First-principles data

PbCo₂Cl₆ in C2/m by r2SCAN+U+rVV10 -> net spin moment 0.00 μB per atom